DFT results

Ba1 Ge2 In2 [I4/mmm, tetragonal]; r2SCAN meta-GGA; energy above the hull (EAH) 44 meV atom⁻¹; E_coh 3.32 eV/atom; Fermi-level density of states 0.32 per eV per atom; bare linear specific-heat coefficient γb 3.75 mJ/(mol K²); density 6.27 g/cc
Ga1 Mo1 Rh6 [P4/mmm, tetragonal]; r2SCAN meta-GGA; energy above the hull (EAH) 6 meV atom⁻¹; E_coh 5.46 eV/atom; Fermi-level density of states 0.68 per eV per atom; bare linear specific-heat coefficient γb 12.88 mJ/(mol K²); density 11.68 g/cc